{"formula": "Cu–Hf glass (90 at.% Cu and 10 at.% Hf)", "xc": "r²SCAN", "remark": "a learned potential made the glass; some cells are partly ordered", "vibrational entropy at 300 K [k_B per atom]": 4.26, "zero-point energy [meV/atom]": 29.4}
{"formula": "amorphous Si63Zn19Ti18 oxide", "xc": "r²SCAN+rVV10", "remark": "a learned potential made the glass", "vibrational entropy at 300 K [k_B per atom]": 1.97, "zero-point energy [meV/atom]": 92.6}
{"formula": "amorphous Si0.66Al0.14Ti0.12B0.08O1.89", "xc": "r²SCAN+rVV10", "remark": "a learned potential made the glass", "vibrational entropy at 300 K [k_B per atom]": 1.73, "zero-point energy [meV/atom]": 101}
{"formula": "amorphous Si0.77Al0.23O1.885", "xc": "r²SCAN+rVV10", "remark": "a learned potential made the glass; the cells have voids", "vibrational entropy at 300 K [k_B per atom]": 1.70, "zero-point energy [meV/atom]": 102}
{"formula": "amorphous Al0.28Si0.27K0.25B0.2O1.385", "xc": "r²SCAN+rVV10", "remark": "a learned potential made the glass", "vibrational entropy at 300 K [k_B per atom]": 2.10, "zero-point energy [meV/atom]": 94.9}
{"formula": "amorphous Si54B40Li6 oxide", "xc": "r²SCAN+rVV10", "remark": "a learned potential made the glass", "vibrational entropy at 300 K [k_B per atom]": 1.66, "zero-point energy [meV/atom]": 114}
{"formula": "amorphous Ta0.55Nb0.45O2.5", "xc": "r²SCAN+rVV10", "remark": "a learned potential made the glass; the cells have voids", "vibrational entropy at 300 K [k_B per atom]": 2.43, "zero-point energy [meV/atom]": 71.5}
{"formula": "Co0.6Hf0.19Si0.05B0.16 glass", "xc": "r²SCAN", "remark": "a learned potential made the glass", "vibrational entropy at 300 K [k_B per atom]": 3.38, "zero-point energy [meV/atom]": 44.0}
{"formula": "amorphous P0.15Te0.5S0.35", "xc": "r²SCAN+rVV10", "remark": "a learned potential made the glass", "vibrational entropy at 300 K [k_B per atom]": 4.86, "zero-point energy [meV/atom]": 32.4}
{"formula": "amorphous Ti0.52Ga0.48O1.76", "xc": "r²SCAN+rVV10", "remark": "a learned potential made the glass", "vibrational entropy at 300 K [k_B per atom]": 2.14, "zero-point energy [meV/atom]": 73.7}
{"formula": "Mo0.59Nb0.25Ti0.16 glass", "xc": "r²SCAN", "remark": "a learned potential made the glass; some cells are partly ordered", "vibrational entropy at 300 K [k_B per atom]": 4.09, "zero-point energy [meV/atom]": 30.5}
{"formula": "amorphous La89Al11 oxide", "xc": "r²SCAN+rVV10", "remark": "a learned potential made the glass", "vibrational entropy at 300 K [k_B per atom]": 3.13, "zero-point energy [meV/atom]": 51.3}